DFT (PBE) gives Zr3Ru2FeAs3 (space group Ima2) a conventional cell volume (36 atoms) of 589.7 Å³. DFT (PBEsol) predicts that IrCo3Ni (space group R3m) has a volume of the unit cell (hexagonal axes) of 171.7 Å³ and a number of atoms in the cell of 15. r2SCAN+rVV10 predicts that BaGaAlTe4 (space group P4/nbm) has a unit-cell volume of 487.1 Å³ and a number of formula units Z of 2. PET-MAD-S 1.6+D3(BJ) (machine-learned potential) gives InTe (space group C2/m) (remark: doubtful: it relaxed to a cell whose proportions differ from the given one's by over 8%) a unit cell volume (8 atoms) of 259.2 Å³ and a volume per atom of 32.39 Å³. rVV10 gives empressite (AgTe) (remark: it relaxed far from the starting structure) a unit cell volume (Z = 16) of 887.7 Å³. HSE06 hybrid DFT predicts that CdTaNi2 (space group P4/mmm) has a unit-cell volume of 59.73 Å³ and a number of atoms in the cell of 4. SCAN predicts that LaRu4P12 (space group Im-3) has a unit cell volume (34 atoms) of 522.2 Å³. r2SCAN meta-GGA predicts that HoAu2 (space group I4/mmm) has a cell volume (6 atoms) of 122.8 Å³. TM predicts that Ni2SeO (space group Fmmm) has a unit cell volume (32 atoms) of 431.8 Å³ and a volume per atom of 13.49 Å³. DFT (PBEsol) gives Ba4PtTi3O12 (space group R-3m) a unit cell volume (hexagonal axes, Z = 3) of 797.4 Å³. MACE-MPA-0 (machine-learned potential) gives BaPtIrSi2 (space group I-4m2) (remark: doubtful: it relaxed to a cell whose proportions differ from the given one's by over 8%) a cell volume V of 213.9 Å³ and a number of atoms in the cell of 10. DFT-LDA predicts that Na2SiN2 (space group C2/m) has a conventional cell volume (Z = 2) of 145.3 Å³ and a volume per atom of 14.53 Å³.